DFT results

Formula	Symmetry	Theory	Result
hexagonal Y2BiSe	P63/mmc	r2SCAN meta-GGA	volume of the conventional unit cell 222.4 Å³; number of formula units Z 2
tetragonal AuInSb2	P4/mmm	N12	conventional cell volume (Z = 1) 96.00 Å³
K4SnPbSe2Te2	Pm	DFT (PBEsol)	cell volume (10 atoms) 392.0 Å³; volume per atom 39.20 Å³
hexagonal TiV2Se3	P63/mmc	r2SCAN+rVV10	unit cell volume (Z = 2) 220.4 Å³
orthorhombic Mo2B	Fddd	r2SCAN meta-GGA	volume of the unit cell (48 atoms) 583.2 Å³
SrHN	Cmcm	mBEEF	unit-cell volume 184.6 Å³; number of formula units Z 4; volume per atom 15.38 Å³
tetragonal Sc4HfZrCo6	I4/mmm	SevenNet-0 (machine-learned potential)	unit cell volume 371.1 Å³; number of atoms in the cell 24
monoclinic TaWSe4	P2/m	rev-vdW-DF2	cell volume 126.8 Å³; number of formula units Z 1
LiCu2Ge	Fm-3m	DFT (PBEsol)	unit cell volume 195.7 Å³; number of atoms in the cell 16
B1 RbF	-	PET-OMAD-S (machine-learned potential)	conventional cell volume 176.8 Å³; number of formula units Z 4
MgAl2Se4	P-42m	PET-OMAD-S (machine-learned potential)	unit cell volume (Z = 1) 173.3 Å³
tetragonal VCd2Ge	P4/mmm	DFT (PBEsol)	cell volume V 69.96 Å³; number of atoms in the cell 4; volume per atom 17.49 Å³
Mg2Zr3Sn3N	P63/mcm	r2SCAN meta-GGA	volume of the unit cell (18 atoms) 351.5 Å³; volume per atom 19.53 Å³
post-perovskite MgSiO3	-	PBEsol+D3(BJ)	volume of the conventional unit cell (Z = 4) 161.4 Å³
monoclinic Ge5C	P21	PET-OMat-S (machine-learned potential)	conventional cell volume (Z = 2) 217.5 Å³; volume per atom 18.13 Å³
tetragonal Rb2CuAuCl6	I4/mmm	r2SCAN+D3	unit cell volume (Z = 2) 515.6 Å³
CaLi4P2	R-3m	DFT (PBEsol)	volume of the unit cell (hexagonal axes, 21 atoms) 339.1 Å³; volume per atom 16.15 Å³
SrCuSb	P-6m2	r2SCAN meta-GGA	unit cell volume 79.10 Å³; number of formula units Z 1
tetragonal NbMoAl2	P4mm	r2SCAN meta-GGA	volume of the conventional unit cell 64.91 Å³; number of formula units Z 1
monoclinic CuInCl4	C2/m	r2SCAN+D3(BJ)	unit-cell volume (Z = 2) 271.9 Å³
rhombohedral Hf4CN3	R-3m	r2SCAN meta-GGA	cell volume (hexagonal axes, 24 atoms) 283.9 Å³
tetragonal TiPd2Sn	I4/mmm	AM05	unit cell volume 128.9 Å³; number of formula units Z 2; volume per atom 16.11 Å³
trigonal La2Y3ScO9	P3m1	SevenNet-0+D3(BJ) (machine-learned potential)	cell volume V 210.2 Å³; number of atoms in the cell 15
orthorhombic HfGe2	Fddd	PET-OMAD-S (machine-learned potential)	unit cell volume (24 atoms) 414.5 Å³; volume per atom 17.27 Å³